Calculated properties

compound; space group; functional; Vzz(O) [×10²¹ V/m²]; asymmetry parameter of the electric field gradient at O; O quadrupolar coupling magnitude [MHz]; highest O NQR frequency [MHz]
C2H4O; P21/c, no. 14; r²SCAN+rVV10; -21.3; 0.26; 13.2; 3.91